{"formula": "tetragonal SnPt₂La₅", "sg": "#140", "xc": "r²SCAN", "elastic modulus c11 [GPa]": 77.1, "elastic modulus c12 [GPa]": 56.2, "elastic modulus c13 [GPa]": 39.4, "elastic modulus c33 [GPa]": 67.3, "elastic modulus c44 [GPa]": 17.4, "elastic modulus c66 [GPa]": 17.0}